Compound & Symmetry & Theory & Result \\
\hline
Ag2GaTlO4 & P-3m1 & r2SCAN meta-GGA & density of states within about 0.2 eV of the Fermi energy 0.180 states/eV per atom \\
Ti4NbC3N2 & C2/m & r2SCAN meta-GGA & superconducting gap variation across the Fermi surface (r2SCAN, SOC-corrected where applicable) 52 %; clean-limit λ_L (r2SCAN, SOC-corrected where applicable) 43 nm; ξ_clean (r²SCAN, incl. spin-orbit coupling correction, if any) 144 nm; electron–phonon coupling constant times mean square phonon energy (r2SCAN, including any spin–orbit correction) 1270 meV²; ω_log 39.6 meV \\
Ga2 La8 Ni1 & C2/m, No. 12 & r2SCAN meta-GGA & electric field gradient V_zz at Ni -1.63 ×10²¹ V/m²; asymmetry parameter η of the Ni EFG tensor 0.24; Ni quadrupolar coupling constant C_Q (absolute value) 6.39 MHz; highest pure quadrupole resonance frequency of nickel 3.22 MHz; electric field gradient V_zz at Ga -3.15 ×10²¹ V/m²; asymmetry parameter η of the Ga EFG tensor 0.83 \\
Br1 F2 Fr1 & R-3m, No. 166 & r2SCAN meta-GGA & formation energy from the elements -1.84 eV/atom \\